{"formula": "ScPdAu4", "case": "(010) film, about 9 Å thick (on the ordered crystal's own axes)", "xc": "hybrid DFT (HSE06)", "density of states within about 0.2 eV of the Fermi level [states/eV per atom]": 0.408}
{"formula": "InAlP2", "sg": "I-42d", "xc": "DFT (r2SCAN)", "largest Pockels coefficient [pm/V]": 1.93, "largest n3r [pm/V]": 47.1, "largest n3r over the permittivity along the field [pm/V]": 4.29}